Compound, Symmetry, Functional, Result
GeSb4Te4, P-3m1, r²SCAN+rVV10, −ε′/ε″ (633 nm) 0.37; solar absorptivity of the opaque material 29 %; visible light transmittance of a 10 nm film 8 %; width of the photon-energy range with hyperbolic dispersion 0.00 eV; average imaginary part of the interband relative permittivity (800–2500 nm) 49
YSbOSe2, P4/nmm, r²SCAN+rVV10, −ε′/ε″ (633 nm) 0.38; solar absorptivity of the opaque material 49 %; width of the photon-energy range with hyperbolic dispersion 0.54 eV; average imaginary part of the interband relative permittivity (800–2500 nm) 34